r2SCAN predicts that Zn₂IrMg₃Y₃ (P6̄2m) has a nearest neighbours (Mg–Ir) of 2.77 Å, a nearest neighbours (Mg–Zn) of 2.86 Å and a nearest neighbours (Y–Ir) of 2.92 Å.
r2SCAN gives Ir₃S₄ (C2/m) a nearest neighbours (Ir–S) of 2.26 Å.
r2SCAN predicts that Ru₅NbTi₄ (P4/mmm) has a nearest neighbours (Ti–Ru) of 2.65 Å and a nearest neighbours (Nb–Ru) of 2.72 Å.
r²SCAN+U+rVV10 gives VCs₂I₂Br₄ (I4/mmm) a nearest neighbours (V–Br) of 2.48 Å, a nearest neighbours (V–I) of 2.76 Å and a nearest neighbours (Cs–Br) of 3.84 Å.
r2SCAN predicts that RhCo₈Fe₂ (C2/m) has a nearest neighbours (Co–Co) of 2.46 Å, a nearest neighbours (Fe–Co) of 2.47 Å and a nearest neighbours (Co–Rh) of 2.54 Å.
r2SCAN predicts that BaPt2P2 (P4/nmm) has a nearest neighbours (Pt–P) of 2.38 Å and a nearest neighbours (Ba–P) of 3.38 Å.
r2SCAN predicts that Ni₅Co (P6̄m2) has a nearest neighbours (Co–Co) of 2.46 Å and a nearest neighbours (Ni–Ni) of 2.46 Å.
r²SCAN+rVV10 predicts that FeDy₆Te₂ (P6̄2m) has a nearest neighbours (Dy–Fe) of 2.80 Å and a nearest neighbours (Dy–Te) of 3.22 Å.
r²SCAN+rVV10 predicts that Ga₂CaTe₄ (I4̄) has a nearest neighbours (Ga–Te) of 2.60 Å and a nearest neighbours (Ca–Te) of 3.18 Å.
r2SCAN gives ZnMg (Pmma) a nearest neighbours (Mg–Zn) of 2.81 Å.
r2SCAN gives GaTi₄PN₂ (P6̄m2) a nearest neighbours (Ti–N) of 2.09 Å, a nearest neighbours (Ti–P) of 2.47 Å and a nearest neighbours (Ti–Ga) of 2.78 Å.
r2SCAN gives Ca₂NAt (P6₃/mmc) a nearest neighbours (Ca–N) of 2.52 Å and a nearest neighbours (Ca–At) of 3.37 Å.
r²SCAN+U gives VSnMg₃₀O₃₂ (P4/mmm) a nearest neighbours (Mg–O) of 1.95 Å, a nearest neighbours (V–O) of 2.14 Å and a nearest neighbours (Sn–O) of 2.30 Å.
r²SCAN+U+rVV10 predicts that FeFr₃Cl₅ (I4/mcm) has a nearest neighbours (Fe–Cl) of 2.31 Å and a nearest neighbours (Fr–Cl) of 3.46 Å.
r2SCAN predicts that Ti3NiAl2O (Fd-3m) has a nearest neighbours (Ti–O) of 2.11 Å and a nearest neighbours (Ni–Al) of 2.45 Å.
r²SCAN+rVV10 predicts that BaAuCmSe₃ (Cmcm) has a nearest neighbours (Au–Se) of 2.59 Å, a nearest neighbours (Cm–Se) of 2.92 Å and a nearest neighbours (Ba–Se) of 3.23 Å.
r2SCAN gives VZn₂IO₇ (Pc) a nearest neighbours (V–O) of 1.67 Å, a nearest neighbours (I–O) of 1.82 Å and a nearest neighbours (Zn–O) of 1.98 Å.
r²SCAN+U predicts that Mn₃GeO₄ (Pmn2₁) has a nearest neighbours (Mn–O) of 1.93 Å and a nearest neighbours (Ge–O) of 1.94 Å.
r2SCAN predicts that La2NiCuZn4 (Amm2) has a nearest neighbours (Cu–Zn) of 2.54 Å, a nearest neighbours (Ni–Zn) of 2.55 Å, a nearest neighbours (La–Ni) of 2.62 Å and a nearest neighbours (La–Cu) of 2.78 Å.
r2SCAN predicts that Ga₉Ir₄Ti₁₁ (Cmmm) has a nearest neighbours (Ti–Ir) of 2.57 Å, a nearest neighbours (Ga–Ga) of 2.63 Å, a nearest neighbours (Ir–Ga) of 2.65 Å and a nearest neighbours (Ti–Ga) of 2.76 Å.
r2SCAN gives Al₅Fe₆Ta (P2/m) a nearest neighbours (Fe–Al) of 2.46 Å and a nearest neighbours (Ta–Fe) of 2.55 Å.
r2SCAN gives Sn₂Zn₂La (Cmcm) a nearest neighbours (Zn–Zn) of 2.60 Å, a nearest neighbours (Zn–Sn) of 2.79 Å, a nearest neighbours (Sn–Sn) of 3.15 Å and a nearest neighbours (La–Sn) of 3.26 Å.
r2SCAN gives VNp₃Li₄Se₈ (R3̄m) a nearest neighbours (V–Se) of 2.75 Å, a nearest neighbours (Li–Se) of 2.80 Å and a nearest neighbours (Np–Se) of 2.88 Å.
r²SCAN+rVV10 predicts that Mg₂PoS (I4̄2d) has a nearest neighbours (Mg–S) of 2.47 Å and a nearest neighbours (Mg–Po) of 2.85 Å.
r²SCAN+U gives Pu₂HgCuO₈ (P2/m) a nearest neighbours (Pu–O) of 1.83 Å, a nearest neighbours (Cu–O) of 1.87 Å and a nearest neighbours (Hg–O) of 2.01 Å.
r²SCAN+rVV10 predicts that C₈H₁₂I₂Se (C2/c) has a nearest neighbours (C–H) of 1.09 Å, a nearest neighbours (C–Se) of 1.98 Å and a nearest neighbours (C–I) of 2.24 Å.
r²SCAN+rVV10 gives Rb2KLaCl6 (P21/c) a nearest neighbours (La–Cl) of 2.78 Å, a nearest neighbours (K–Cl) of 3.03 Å and a nearest neighbours (Rb–Cl) of 3.24 Å.
r²SCAN+rVV10 gives InErTl₂I₆ (R3) a nearest neighbours (Er–I) of 2.98 Å, a nearest neighbours (In–I) of 3.34 Å and a nearest neighbours (Tl–I) of 3.46 Å.
r2SCAN predicts that TiCaBaO₄ (P2₁/m) has a nearest neighbours (Ti–O) of 1.78 Å, a nearest neighbours (Ca–O) of 2.32 Å and a nearest neighbours (Ba–O) of 2.54 Å.
r2SCAN predicts that Ni15In4Si (P4/mmm) has a nearest neighbours (Ni–Ni) of 2.41 Å, a nearest neighbours (Ni–Si) of 2.41 Å and a nearest neighbours (Ni–In) of 2.59 Å.
r²SCAN+U predicts that Co3Ti3Te2O16 (Cm) has a nearest neighbours (Co–O) of 1.85 Å, a nearest neighbours (Ti–O) of 1.88 Å and a nearest neighbours (Te–O) of 1.90 Å.
r2SCAN predicts that Ba₃P₂O₈ (P2₁/c) has a nearest neighbours (P–O) of 1.54 Å and a nearest neighbours (Ba–O) of 2.57 Å.